intermetallic Ca2Pd3Ga (space group R-3m); r2SCAN meta-GGA; shear elastic modulus: 37.0 GPa; Young's modulus E: 98.2 GPa; Poisson's ratio: 0.33; mass per unit volume: 6.93 g/cm3; incompressibility K: 95.2 GPa; universal anisotropic index: 0.92
TiNi12Si3 (space group P4/mmm); r2SCAN meta-GGA; shear elastic modulus: 110 GPa; Young's modulus E: 284 GPa; Poisson's ratio: 0.30; mass per unit volume: 8.16 g/cm3; incompressibility K: 233 GPa; universal anisotropic index: 0.67
lanthanum yttrium ruthenium silicide LaYRu4Si4 (space group P4/mmm); r2SCAN meta-GGA; shear elastic modulus: 83 GPa; Young's modulus E: 208 GPa
scandium neptunium oxide Sc2NpO6 (space group P42/mnm); r2SCAN meta-GGA; shear elastic modulus: 73.1 GPa; Young's modulus E: 192 GPa; Poisson's ratio: 0.31; mass per unit volume: 6.12 g/cm3; incompressibility K: 161 GPa; universal anisotropic index: 1.7
AlV2O4 (space group Fd-3m); r2SCAN meta-GGA; shear elastic modulus: 93 GPa; Young's modulus E: 245 GPa
YBi2O4Te (space group P4/mmm); r2SCAN meta-GGA; shear elastic modulus: 33.5 GPa; Young's modulus E: 86.1 GPa; Poisson's ratio: 0.29; mass per unit volume: 7.69 g/cm3; incompressibility K: 60.5 GPa; universal anisotropic index: 1.8
strontium calcium manganese oxide Sr3CaMn2O8 (space group P4mm); r2SCAN+U; shear elastic modulus: 87.2 GPa; Young's modulus E: 217 GPa; Poisson's ratio: 0.25; mass per unit volume: 5.13 g/cm3; incompressibility K: 142 GPa; universal anisotropic index: 0.09
Ca2RuPdSn4 (space group Amm2); r2SCAN meta-GGA; shear elastic modulus: 36.7 GPa; Young's modulus E: 94.1 GPa; Poisson's ratio: 0.28; mass per unit volume: 7.01 g/cm3; incompressibility K: 69.6 GPa; universal anisotropic index: 0.93